Computed values

Nd₂CuGe₂O₈ (space group Cm) / r²SCAN / volume 12.9 Å3/atom
MgCd3Ge2O8 (space group R-3m) / PET-OMat-S+D3(BJ) (machine-learned potential) / volume 12.2 Å3/atom